DFT results

compound	space group	system	method	Seebeck coefficient S at T = 600 K and doping concentration 1e+18 cm⁻³ [μV/K]	Seebeck coefficient S at T = 600 K and doping concentration 1e+19 cm⁻³ [μV/K]	Seebeck coefficient S at T = 600 K and doping concentration 1e+20 cm⁻³ [μV/K]	Seebeck coefficient S at T = 600 K and doping concentration 1e+21 cm⁻³ [μV/K]
SrZr(BO₃)₂	R3̄, rhombohedral	p-type conduction	r2SCAN + SOC	790	592	394	201
Lu₃TaO₇	C222₁, orthorhombic	p-type conduction	r2SCAN + SOC	738	540	345	168